hexagonal HfTiSn in P-62m by r2SCAN meta-GGA => interband ε2 (3 eV) 17, interband ε2 (5 eV) 8.0
orthorhombic NaMnPaS4 in Imma by HSE06 hybrid DFT => theoretical least direct gap 2.21 eV, theoretical band gap with spin-orbit coupling 1.98 eV
rhombohedral ZnFeTi(PO4)3 in R3c by r2SCAN+U => nearest neighbours (P–O) 1.50 Å, nearest neighbours (Ti–O) 1.88 Å, nearest neighbours (Fe–O) 1.91 Å, nearest neighbours (Zn–O) 2.13 Å
HgAu2F8 in P4/mcc by r2SCAN + spin-orbit coupling => valence spin splitting 0.00 meV, valence spin splitting coefficient α 0.00 eV Å, conduction spin splitting 0.00 meV, conduction spin splitting coefficient α 0.00 eV Å
monoclinic As2TeSe6 in C2/m by r2SCAN+rVV10 => elastic constant (C46) 8.8 GPa
Mg2Ir5B2As in P4/mbm by r2SCAN meta-GGA => reflectance (450 nm) 50 %, reflectance (550 nm) 47 %, reflectance (633 nm) 47 %, reflectance (650 nm) 47 %
LiAgB2Te4 in I-4 by HSE06 hybrid DFT => volume 24 Å³/atom
rhombohedral CuCmO2 in R-3m, temperature: 300, grain: 50 by r2SCAN+U => share of the heat-carrying phonons' scattering that is by four-phonon collisions at 300 K by the Boltzmann equation in r2SCAN+U 17.0 %, free path beyond which half of the heat is carried at 300 K by the Boltzmann equation in r2SCAN+U 13.6 nm, share of the lattice thermal conductivity in r2SCAN+U at 300 K that is left in grains of 50 nm 67 %